Simulation summary

- Tl3Ce3PaS8 (R-3m): r2SCAN+rVV10 energy above the convex hull 49 meV per atom, cohesive energy Ec 5.14 eV atom⁻¹, theoretical density 5.66 g/cc, ΔEf with SOC -1.666 eV atom⁻¹
- RbCdVF6 (Imma): r2SCAN+U energy above the convex hull 23 meV per atom, theoretical density 4.31 g/cc
- In(SeH)Se (Pc): r2SCAN+rVV10 energy above the convex hull 4 meV per atom, cohesive energy Ec 3.02 eV atom⁻¹, theoretical density 4.68 g/cc
- LaMgAl11O19 (P6_3mc): r2SCAN energy above the convex hull 0.0 meV per atom, cohesive energy Ec 6.45 eV atom⁻¹, theoretical density 4.25 g/cc; vs measured: LaMgAl11O19 (hexagonal, P63/mmc): density = 4.18 g/cm³ (single crystal)